DFT results

1. Ti2VC2 (Cmcm): DFT-r2SCAN stiffness coefficient c44 156 GPa, stiffness coefficient c55 126 GPa, stiffness coefficient c66 165 GPa
2. Zn2Cr3O8 (P-1): r²SCAN+U stiffness coefficient c11 310 GPa, stiffness coefficient c12 120 GPa, stiffness coefficient c13 99.7 GPa, stiffness coefficient c22 335 GPa, stiffness coefficient c23 100 GPa, stiffness coefficient c33 217 GPa
3. Sr6YCr(BO3)6 (R-3): r²SCAN+U stiffness coefficient c15 6.9 GPa
4. Fe2TiO5 (C2/c): r²SCAN+U stiffness coefficient c44 97.1 GPa, stiffness coefficient c55 91.7 GPa, stiffness coefficient c66 86.0 GPa, stiffness coefficient c15 32.2 GPa, stiffness coefficient c25 14.7 GPa, stiffness coefficient c35 -11.5 GPa
5. ScVO2(SeO3)2 (P21/c): DFT-r2SCAN stiffness coefficient c44 26.0 GPa, stiffness coefficient c55 33.3 GPa, stiffness coefficient c66 38.7 GPa, stiffness coefficient c15 7.6 GPa, stiffness coefficient c25 -6.4 GPa, stiffness coefficient c35 -3.9 GPa
6. TeSe2 (C2): r²SCAN+rVV10 and r²SCAN stiffness coefficient c46 -11.9 GPa
7. Ni2FeGeO6 (P1): r²SCAN+U stiffness coefficient c45 -6.5 GPa, stiffness coefficient c46 -10.9 GPa, stiffness coefficient c56 -6.1 GPa
8. C20H6F8N6O6 (P-1): r²SCAN+rVV10 stiffness coefficient c45 -1.5 GPa, stiffness coefficient c46 -1.6 GPa, stiffness coefficient c56 0.6 GPa
9. La4CuTe3 (Cmmm): r²SCAN+rVV10 stiffness coefficient c11 91.4 GPa, stiffness coefficient c12 23.7 GPa, stiffness coefficient c13 59.9 GPa, stiffness coefficient c22 126 GPa, stiffness coefficient c23 22.0 GPa, stiffness coefficient c33 87.0 GPa
10. MgHf3Pd12 (P4/mmm): DFT-r2SCAN stiffness coefficient c11 257 GPa, stiffness coefficient c12 138 GPa, stiffness coefficient c13 137 GPa, stiffness coefficient c33 246 GPa, stiffness coefficient c44 101 GPa, stiffness coefficient c66 104 GPa
11. HfZrTiNi2Pd2As4 (Pm): DFT-r2SCAN stiffness coefficient c46 4.0 GPa
12. C10H9ClO3 (P-1): r²SCAN+rVV10 stiffness coefficient c45 -1.1 GPa, stiffness coefficient c46 -0.5 GPa, stiffness coefficient c56 -2.5 GPa
13. Sc6Sb2Te3Se (C2/m): DFT-r2SCAN stiffness coefficient c46 -9.8 GPa
14. Ta2Cr3Ga (R-3m): DFT-r2SCAN stiffness coefficient c11 365 GPa, stiffness coefficient c12 204 GPa, stiffness coefficient c13 137 GPa, stiffness coefficient c33 426 GPa, stiffness coefficient c44 108 GPa, stiffness coefficient c14 13.0 GPa
15. LiTlHPO3 (C2): r²SCAN+rVV10 and r²SCAN stiffness coefficient c11 32.0 GPa, stiffness coefficient c12 21.8 GPa, stiffness coefficient c13 22.6 GPa, stiffness coefficient c22 59.7 GPa, stiffness coefficient c23 26.2 GPa, stiffness coefficient c33 59.1 GPa
16. Ca2YPtO6 (P21/c): DFT-r2SCAN stiffness coefficient c11 220 GPa, stiffness coefficient c12 134 GPa, stiffness coefficient c13 91.2 GPa, stiffness coefficient c22 261 GPa, stiffness coefficient c23 92.9 GPa, stiffness coefficient c33 256 GPa
17. TaTe3 (P21/m): r²SCAN+rVV10 stiffness coefficient c44 22.6 GPa, stiffness coefficient c55 9.4 GPa, stiffness coefficient c66 14.5 GPa, stiffness coefficient c15 6.4 GPa, stiffness coefficient c25 -0.2 GPa, stiffness coefficient c35 0.8 GPa
18. C8H12Br2O (P-1): r²SCAN+rVV10 stiffness coefficient c11 20.5 GPa, stiffness coefficient c12 10.1 GPa, stiffness coefficient c13 4.0 GPa, stiffness coefficient c22 18.6 GPa, stiffness coefficient c23 10.1 GPa, stiffness coefficient c33 23.0 GPa
19. Sc2InAl2 (Cmmm): DFT-r2SCAN stiffness coefficient c44 53.8 GPa, stiffness coefficient c55 82.7 GPa, stiffness coefficient c66 66.1 GPa
20. Ta3PdAu (I4mm): DFT-r2SCAN stiffness coefficient c11 273 GPa, stiffness coefficient c12 201 GPa, stiffness coefficient c13 167 GPa, stiffness coefficient c33 293 GPa, stiffness coefficient c44 98.6 GPa, stiffness coefficient c66 117 GPa
21. Hf3PdAu2Al3 (P-62m): DFT-r2SCAN stiffness coefficient c11 241 GPa, stiffness coefficient c12 102 GPa, stiffness coefficient c13 119 GPa, stiffness coefficient c33 240 GPa, stiffness coefficient c44 100 GPa
22. AgNbF6 (R-3): DFT-r2SCAN stiffness coefficient c11 18.2 GPa, stiffness coefficient c12 3.6 GPa, stiffness coefficient c13 10.4 GPa, stiffness coefficient c33 18.8 GPa, stiffness coefficient c44 11.1 GPa, stiffness coefficient c14 -5.9 GPa
23. Ni(SO4)2 (C2/m): r²SCAN+U+rVV10 stiffness coefficient c11 18.6 GPa, stiffness coefficient c12 14.6 GPa, stiffness coefficient c13 4.8 GPa, stiffness coefficient c22 18.5 GPa, stiffness coefficient c23 7.3 GPa, stiffness coefficient c33 99.1 GPa
24. CoTaTe2 (P21/c): r²SCAN+rVV10 stiffness coefficient c46 -18.9 GPa